Al$_{2}$TiLa$_{3}$O$_{9}$ (P4/mmm)
functional: vdW-DF
magnetic moment: 0.05 Bohr magnetons per atom